Simulation summary

Calculations on Cu-site Pd in Cu3AsS4 in P-43m, #215 (8.33% Pd substitution) with PBEsol yield a DOS within ~0.4 eV of E_F of 0.422 states/eV per atom.
With r2SCAN, we obtain for IrMoTaHf in F-43m, #216 a volume-normalised absorption cross-section of a small spherical particle in water over 400–700 nm of 7.2 μm²/μm³ and a volume-normalised absorption cross-section of a small spherical particle in water over 700–1350 nm of 3.1 μm²/μm³.
Calculations on PuCeK2S4 in P2/m, #10 with r²SCAN+rVV10 yield a ΔE to next VB (same spin) of 0.00 eV and an energy offset to the valence-band maximum of the other spin channel of 0.61 eV.
With r2SCAN, we obtain for NbMnRh6 in P4/mmm a formation energy per atom of -0.4 eV/atom.